First-principles data

With HSE06 + SOC, we obtain for hole transport in epsilon-indium monoselenide (P-6m2, #187) a Seebeck coefficient S at T = 900 K and doping concentration 1e+18 cm⁻³ of 558 uV/K, a Seebeck coefficient S at T = 900 K and doping concentration 1e+19 cm⁻³ of 362 uV/K and a Seebeck coefficient S at T = 900 K and doping concentration 1e+20 cm⁻³ of 173 uV/K.
Calculations on holes in Cd2As3I (C2/c) with r²SCAN + SOC (remark: The undoped crystal's own electrons and holes change the coefficient by 10 μV/K or more up to 10¹⁸ per cm³ at 900 K, and the second set's often at heavier doping and lower temperature too. Those values hang on the gap, and on giving electrons and holes the same relaxation time. r2SCAN usually makes a gap too narrow. HSE06 gives these bands a gap of 1.44 eV) yield a Seebeck coefficient S at T = 900 K and doping concentration 1e+18 cm⁻³ of 663 uV/K, a Seebeck coefficient S at T = 900 K and doping concentration 1e+19 cm⁻³ of 515 uV/K, a Seebeck coefficient S at T = 900 K and doping concentration 1e+20 cm⁻³ of 321 uV/K and a Seebeck coefficient S at T = 900 K and doping concentration 1e+21 cm⁻³ of 140 uV/K.
Calculations on negative charge carriers (e⁻) in monoclinic BaWTeO₅F₂ (P2₁/c, #14) with r²SCAN + SOC (remark: The electrons are so heavy that they may hop rather than move in bands, which the calculation assumes) yield a Seebeck coefficient S at T = 900 K and doping concentration 1e+18 cm⁻³ of -782 uV/K, a Seebeck coefficient S at T = 900 K and doping concentration 1e+19 cm⁻³ of -584 uV/K, a Seebeck coefficient S at T = 900 K and doping concentration 1e+20 cm⁻³ of -386 uV/K and a Seebeck coefficient S at T = 900 K and doping concentration 1e+21 cm⁻³ of -194 uV/K.
With r²SCAN + SOC, we obtain for hole transport in monoclinic lithium fluorosulfonate (LiSO₃F) (C2/m, #12) (remark: The holes are so heavy that they may hop rather than move in bands, which the calculation assumes) a Seebeck coefficient S at T = 900 K and doping concentration 1e+18 cm⁻³ of 842 uV/K, a Seebeck coefficient S at T = 900 K and doping concentration 1e+19 cm⁻³ of 644 uV/K, a Seebeck coefficient S at T = 900 K and doping concentration 1e+20 cm⁻³ of 445 uV/K and a Seebeck coefficient S at T = 900 K and doping concentration 1e+21 cm⁻³ of 246 uV/K.
Calculations on hole transport in rhombohedral TeSe₂ (R-3m, #166) with HSE06 + SOC yield a Seebeck coefficient S at T = 900 K and doping concentration 1e+18 cm⁻³ of -22 uV/K, a Seebeck coefficient S at T = 900 K and doping concentration 1e+19 cm⁻³ of 92 uV/K, a Seebeck coefficient S at T = 900 K and doping concentration 1e+20 cm⁻³ of 358 uV/K and a Seebeck coefficient S at T = 900 K and doping concentration 1e+21 cm⁻³ of 197 uV/K.
Calculations on electrons in Li2B2Se5 (C2/c) with HSE06 + SOC yield a Seebeck coefficient S at T = 900 K and doping concentration 1e+18 cm⁻³ of -621 uV/K, a Seebeck coefficient S at T = 900 K and doping concentration 1e+19 cm⁻³ of -424 uV/K, a Seebeck coefficient S at T = 900 K and doping concentration 1e+20 cm⁻³ of -232 uV/K and a Seebeck coefficient S at T = 900 K and doping concentration 1e+21 cm⁻³ of -74 uV/K.
Calculations on negative charge carriers (e⁻) in rhombohedral LaBiO₃ (R-3, #148) with r²SCAN + SOC yield a Seebeck coefficient S at T = 900 K and doping concentration 1e+18 cm⁻³ of -706 uV/K, a Seebeck coefficient S at T = 900 K and doping concentration 1e+19 cm⁻³ of -508 uV/K, a Seebeck coefficient S at T = 900 K and doping concentration 1e+20 cm⁻³ of -315 uV/K and a Seebeck coefficient S at T = 900 K and doping concentration 1e+21 cm⁻³ of -152 uV/K.
Calculations on negative charge carriers (e⁻) in NaCl-type scandium bismuthide with r²SCAN + SOC (remark: The undoped crystal's own electrons and holes change the coefficient by 10 μV/K or more up to 10²¹ per cm³ at 300 K, up to 10²¹ at 600 K and up to 10²¹ at 900 K, and the second set's often at heavier doping and lower temperature too. Those values hang on the overlap, and on giving electrons and holes the same relaxation time. r2SCAN can close a real gap. HSE06 gives these bands no gap) yield a Seebeck coefficient S at T = 900 K and doping concentration 1e+18 cm⁻³ of -16 uV/K, a Seebeck coefficient S at T = 900 K and doping concentration 1e+19 cm⁻³ of -16 uV/K, a Seebeck coefficient S at T = 900 K and doping concentration 1e+20 cm⁻³ of -16 uV/K and a Seebeck coefficient S at T = 900 K and doping concentration 1e+21 cm⁻³ of -20 uV/K.